* Mg4PdZn (space group C2/m): DFT-PBE unit cell volume 224.1 Å³, number of formula units Z 2